Calculated properties

PBE+D3(BJ) predicts that WMo2SnSe8 (space group No. 187) has a unit-cell volume (Z = 1) of 250.6 Å³.
r²SCAN gives ordered YSe0.2S0.8 (space group No. 87) a unit cell volume of 433.0 Å³ and a number of atoms in the cell of 20.
r²SCAN predicts that Mg6GaBi (space group Amm2) has a unit cell volume (Z = 2) of 361.8 Å³ and a volume per atom of 22.61 Å³.
SevenNet-0+D3(BJ) (machine-learned potential) predicts that HfSnS2Se2 (space group No. 10) has a unit cell volume of 138.2 Å³ and a number of formula units Z of 1.
r²SCAN+rVV10 gives KMgN (space group P4/nmm) a cell volume V of 94.56 Å³ and a number of atoms in the cell of 6.
r²SCAN gives SrIrSn2 (space group Cmcm) a unit cell volume of 389.6 Å³, a number of atoms in the cell of 16 and a volume per atom of 24.35 Å³.
r²SCAN gives KSeO3 (space group P21/m) a unit cell volume (20 atoms) of 390.6 Å³ and a volume per atom of 19.53 Å³.
rev-vdW-DF2 gives Ge2Sc2Se5 (space group No. 164) a cell volume (9 atoms) of 211.3 Å³.